First-principles data

We ran DFT (PBEsol) on PdSe2 (space group #205) and found that its cell volume is 233.0 Å³ and its number of atoms in the cell is 12.

When CuAuZnGeS4 (space group #82) is calculated with HISS, the cell volume (Z = 2) is 317.4 Å³ and the volume per atom is 19.84 Å³.

We ran MACE-MPA-0 (machine-learned potential) on Cu4PtAg4 (space group #139) and found that its cell volume is 273.7 Å³ and its number of atoms in the cell is 18.

We ran DFT-LDA on Al2TeSe4 (space group I4/m) and found that its cell volume (Z = 2) is 337.4 Å³.